Calculated properties

* Sc₁₄HfIn (space group No. 123): DFT-r2SCAN conventional cell volume 391.5 Å³, number of atoms in the cell 16
* Rb₂PdI₂Cl₄ (space group No. 139): r2SCAN+rVV10 conventional cell volume 548.5 Å³, number of atoms in the cell 18
* W₄Ru (space group No. 139): BEEF-vdW conventional cell volume 158.7 Å³, number of atoms in the cell 10
* Al3IrO (space group R-3c): DFT-r2SCAN conventional cell volume (hexagonal axes) 380.2 Å³, number of formula units Z 6
* AlCrF₆ (space group No. 225): r2SCAN+U conventional cell volume (Z = 4) 406.1 Å³
* PdNi₆Sn₄ (space group No. 156): DFT-PBEsol conventional cell volume 162.7 Å³, number of formula units Z 1
* TiPtAu2 (space group Cmcm): DFT-r2SCAN conventional cell volume (Z = 4) 260.6 Å³
* MnTlAs (space group No. 129): DFT-r2SCAN conventional cell volume (6 atoms) 147.1 Å³, volume per atom 24.52 Å³
* LiNiGa₂ (space group No. 225): SevenNet-l3i5 (machine-learned potential) conventional cell volume (16 atoms) 207.3 Å³
* RbHg₂UI₆ (space group No. 148): r2SCAN+U conventional cell volume (hexagonal axes) 1431 Å³, number of atoms in the cell 30, volume per atom 47.71 Å³
* In₂Ga₄Se₃S₃ (space group No. 8): PET-OMAD-S+D3(BJ) (machine-learned potential) conventional cell volume (Z = 2) 551.6 Å³
* CoPd₇ (space group No. 225): PET-OMat-S (machine-learned potential) conventional cell volume 476.3 Å³, number of atoms in the cell 32
* HfZrZn₁₂In₂ (space group No. 139): DFT-r2SCAN conventional cell volume 531.1 Å³, number of formula units Z 2
* CaSc₂O₄ (space group No. 62): SCAN conventional cell volume 326.5 Å³, number of formula units Z 4
* WMoS₂Se₂ (space group No. 156): GFN1-xTB (tight binding) conventional cell volume (6 atoms) 109.9 Å³, volume per atom 18.31 Å³
* TiNbO₄ (space group No. 14): MACE-MPA-0 (machine-learned potential) conventional cell volume 138.7 Å³, number of formula units Z 2
* Sc2GaAlN4 (space group C2/m): DFT-PBEsol conventional cell volume (16 atoms) 160.0 Å³
* Sc₃Zr₃MnAs₂ (space group No. 189): DFT-r2SCAN conventional cell volume 183.5 Å³, number of atoms in the cell 9
* B2 IrAl (space group Pm-3m): DFT-PBE conventional cell volume 27.38 Å³, number of formula units Z 1
* W₃ReS₈ (space group No. 187): PBE+D3(BJ) conventional cell volume (12 atoms) 207.1 Å³
* Sr₄Cu₃NiGe₂Si₂ (space group No. 42): DFT-r2SCAN conventional cell volume (Z = 4) 1049 Å³
* NiAl2 (space group P-3m1): DFT-r2SCAN conventional cell volume 40.23 Å³, number of formula units Z 1
* MgCdB₂C₂ (space group No. 25): revTPSS conventional cell volume 67.88 Å³, number of formula units Z 1
* La6Cr6O17 (space group C2): r2SCAN+U conventional cell volume (58 atoms) 704.1 Å³
* Pd₁₂Cu₆Ga (space group No. 148): DFT-r2SCAN conventional cell volume (hexagonal axes) 790.6 Å³, number of atoms in the cell 57
* In₂GaP₃ (space group No. 156): DFT-PBE conventional cell volume 147.5 Å³, number of formula units Z 1
* Y₆Ge₃Se₂S (space group No. 12): SevenNet-l3i5 (machine-learned potential) conventional cell volume 598.8 Å³, number of formula units Z 2
* W₄SeTe₇ (space group No. 156): rev-vdW-DF2 conventional cell volume 297.7 Å³, number of formula units Z 1
* CsRbAg₂Br₆ (space group No. 119): DFT-PBEsol conventional cell volume 608.9 Å³, number of formula units Z 2, volume per atom 30.44 Å³
* RbAuTeSe₂ (space group No. 15): DFT-r2SCAN conventional cell volume (Z = 4) 659.3 Å³, volume per atom 32.96 Å³
* AcBr₂F (space group No. 194): r2SCAN+rVV10 conventional cell volume 230.5 Å³, number of atoms in the cell 8
* Fr2Se (space group Fm-3m): PET-MAD-S 1.6 (machine-learned potential) conventional cell volume 603.3 Å³, number of atoms in the cell 12